First-principles data

Q: What does r²SCAN+rVV10 give for Pm-3m FeCo(110) on P63/mmc MoSe2(0001) (remark: this method failed a lab check: work of separation)?
A: The separation work is 1.14 J/m^2.

Task: estimate the r²SCAN result for CoCu₂BaSe₄ [Ama2].
Answer: highest lattice vibrational frequency 275 cm-1, mean vibrational frequency 136 cm-1, first-moment Debye temperature 261 K, width of the largest phonon bandgap 13 cm-1, zero-point vibrational energy (ZPVE) 25.3 meV atom⁻¹ and mass-specific isochoric heat capacity at 298 K 0.299 J g⁻¹ K⁻¹